Computed values

DD-r²SCANH with spin-orbit coupling predicts that alpha-ZrNI [Pmmn, no. 59] has a calculated energy gap of 2.53 eV. r²SCAN+U gives tetragonal MgMn<sub>2</sub>O<sub>4</sub> (element: Mg) an average binding energy of the Mg atoms of 5.73 eV atom⁻¹, an average voltage for full Mg extraction of 2.87 V, a Mg-induced volumetric strain with respect to the empty framework of 16.5 %, a decomposition energy after full magnesium extraction (negative if stable) of 67 meV atom⁻¹ and an average deinsertion voltage V<sub>av</sub> (100% of Mg removed) of 2.87 V.